DFT results

According to r²SCAN, O9P3Zn in No. 9 has a volume of the unit cell of 646.9 Å³, a number of atoms in the cell of 52 and a volume per atom of 12.44 Å³.

According to revPBE+D3, AuSi3Sr in No. 107 has a volume of the unit cell of 185.9 Å³ and a number of atoms in the cell of 10.

According to MACE-MPA-0 (machine-learned potential), NiSiTi in No. 189 has a volume of the unit cell (9 atoms) of 118.7 Å³.

At the AM05 level, CoMg2O6Sr3 in No. 5 shows a volume of the unit cell (24 atoms) of 367.0 Å³.

At the r²SCAN level, Au2Mg4Zn in No. 166 shows a volume of the unit cell (hexagonal axes) of 398.6 Å³, a number of formula units Z of 3 and a volume per atom of 18.98 Å³.

At the GGA-PBEsol level, TiTa in Pmmn shows a volume of the unit cell (8 atoms) of 136.8 Å³.

According to r²SCAN, Co4CuC4 in P-3m1 has a volume of the unit cell (9 atoms) of 98.73 Å³.

According to MACE-MPA-0 (machine-learned potential), CNTi3V in No. 44 has a volume of the unit cell (Z = 2) of 151.7 Å³.

According to r2SCAN+rVV10, Mo3S2Ta3 in No. 38 has a volume of the unit cell of 268.2 Å³ and a number of formula units Z of 2.

According to r2SCAN+rVV10, Gd2O5 in No. 12 has a volume of the unit cell of 401.5 Å³ and a number of atoms in the cell of 28.

According to GGA-PBEsol, Al2CaPd4Y in No. 187 has a volume of the unit cell (8 atoms) of 148.7 Å³.

According to PET-OMAD-S+D3(BJ) (machine-learned potential), InN3Sc2 in No. 63 has a volume of the unit cell of 272.5 Å³, a number of atoms in the cell of 24 and a volume per atom of 11.35 Å³.

According to GGA-PBEsol, Ag3Ti2 in No. 129 has a volume of the unit cell (Z = 2) of 164.3 Å³ and a volume per atom of 16.43 Å³.

According to r²SCAN, MgSe in Pmmn has a volume of the unit cell of 338.0 Å³ and a number of formula units Z of 6.

According to r²SCAN, Rh5Ru4 in No. 166 has a volume of the unit cell (hexagonal axes) of 368.0 Å³ and a number of formula units Z of 3.

At the r2SCAN+rVV10 level, Ag2MgS4Si in No. 82 shows a volume of the unit cell (Z = 2) of 341.9 Å³.